Crystal  Symmetry  Case  Method  Median free path (heat carriers) [nm]  Median speed (heat carriers) [km/s]  Median lifetime (heat carriers) [ps]
TiS  P-6m2  at 300 K  r²SCAN  61  4.3  13